Simulation summary

Ga (Fm-3m) by rev-vdW-DF2 → volume of the unit cell (4 atoms) 76.91 Å³
Ca2Cu6P5 (I4/mmm) by r²SCAN → volume of the unit cell 388.4 Å³, number of atoms in the cell 26, volume per atom 14.94 Å³
Ta2MoSn (P42/mmc) by r²SCAN → unit cell volume (Z = 2) 142.2 Å³
YBi2O4Br (P4/mmm) by GGA-PBE → conventional cell volume 143.4 Å³, number of formula units Z 1, volume per atom 17.93 Å³
Sr₇Ba₂ (P3̄m1) by r²SCAN → volume of the conventional unit cell 517.9 Å³, number of atoms in the cell 9
Cd₂ZnS₂Se (Imm2) by PET-MAD-S 1.6 (machine-learned potential) → conventional cell volume 292.6 Å³, number of atoms in the cell 12
CuZr₂Sb₃ (P4̄m2) by r²SCAN → unit cell volume 133.1 Å³, number of atoms in the cell 6, volume per atom 22.18 Å³
half-Heusler NiScSb by PET-OMAD-S (machine-learned potential) → volume of the unit cell (Z = 4) 219.9 Å³
PtRhWV (Pmmm) by HSE12 → unit cell volume (4 atoms) 56.29 Å³, volume per atom 14.07 Å³
Pt₃PdFe₂ (Fddd) by r²SCAN → unit cell volume 691.7 Å³, number of formula units Z 8, volume per atom 14.41 Å³
RuCoSrAs₂ (I4̄m2) by r²SCAN → unit cell volume (Z = 2) 190.8 Å³
AlIr₂Ti (Fm3̄m) by HSE → volume of the unit cell (Z = 4) 226.7 Å³